Calculated properties

HfTaO3(BO3) (R3) | PBE | magnetic moment 0.00 μB/formula unit
MgMoO3(SeO3) (R-3, no. 148) | r2SCAN+U | magnetic moment 0.00 μB/formula unit